formula  space group  case  theory  result
HfTiCu  I4mm  -  AM05+SOC  electronic DOS in a window of about ±0.2 eV centered on the Fermi energy 0.615 states/eV per atom; mean carrier speed at the Fermi energy 3.181 10⁵ m/s
Cs2Ag2VTe4  C222  -  r2SCAN+rVV10  magnetic polarization J 0.037 T; electron spin polarisation at εF 100 %
NbFeCoGa  F-43m  -  r2SCAN  mean atomic volume 13 Å³/atom
B1 InN  -  with the lattice vectors of HfN  PBEsol  Hill shear modulus 140.8 GPa; Hill Young's modulus EH 362.7 GPa; single-crystal elastic constant C11 481.9 GPa; single-crystal elastic constant C12 187.7 GPa; single-crystal elastic constant C44 136.7 GPa